Mg2Na3S6Sb in C2/m, no. 12 was studied in r²SCAN, where its G equals 33.9 GPa, its Young's modulus equals 82.9 GPa, its Poisson's ratio (μ) equals 0.22, its crystallographic density Dx equals 2.97 g/cm³, its bulk modulus B equals 49.2 GPa and its elastic anisotropy (universal index) equals 0.17.

P7PaRuSi in P-3, no. 147 was studied in HSE06, where its calculated Eg (direct) equals 1.04 eV.

Within PET-OMat-S+D3(BJ) (machine-learned potential), CdHgZn4Se6 in P3m1 is found to have a lowest ω_opt(Γ) (< 0 if imaginary) of 18.55 cm^-1.

CaB2O4 (calcium metaborate) in Pbcn, no. 60 was studied in r²SCAN, where its calculated Eg (direct) equals 6.14 eV.

BaTi2O5 in C2/m was studied in r²SCAN, where its Ba 5p electron count per atom (filled states) equals 5.9, its barycentre of the filled part of the Ba 5p band referenced to the valence band edge Ev equals -10.34 eV, its Ti 3d electron count per atom (filled states) equals 2.0, its barycentre of the filled part of the Ti 3d band referenced to the valence band edge Ev equals -3.22 eV, its O 2p electron count per atom (filled states) equals 5.0 and its barycentre of the filled part of the O 2p band referenced to the valence band edge Ev equals -2.40 eV.

Within r²SCAN, GeO6Ti2 in P42/mnm, no. 136 is found to have a heat of formation of -2.80 eV/atom.

NiPdSc2 in Fm-3m, no. 225 was studied in r²SCAN, where its mean Bader charge on scandium atoms equals 1.55 e, its mean Bader charge on nickel atoms equals -1.34 e and its mean Bader charge on palladium atoms equals -1.75 e.

Within HSE06, a complex of Si-site Sc and a Si vacancy defect (ScSi–VSi) in 4H-silicon carbide in P63mc, no. 186 (remark: Sc_Si–v_Si(0) can rearrange into a lower defect; the host may rearrange around Sc_Si–v_Si(0); Sc_Si–v_Si can rearrange into a lower defect; v_Si can rearrange into a lower defect) is found to have a pairing energy (p-type limit, EF = Ev, > 0 is attractive) of 0.94 eV and a pairing energy (neutral defects, > 0 is attractive) of 0.94 eV.